First-principles data

We ran HSE06 on Sn$_{3}$GeTe$_{4}$ in #13 (+1.5% uniaxial deformation along [001]) and found that its absorption edge at α = 10 μm⁻¹ is 0.944 eV, its reflectance at 589 nm is 72.20 %, its index of refraction at 589 nm is 4.271, its k (589 nm) is 5.802, its index of refraction at 193 nm is 1.370 and its k (193 nm) is 1.649.